| Formula | Symmetry | Theory | Result |
|---|---|---|---|
| FeVSe2 | P-4m2 | r2SCAN+rVV10 | unit cell volume 82.68 Å³; number of atoms in the cell 4 |
| Ag2 Cl8 Cs1 Nb1 | P-1 | r2SCAN+rVV10 | unit cell volume (Z = 1) 344.9 Å³ |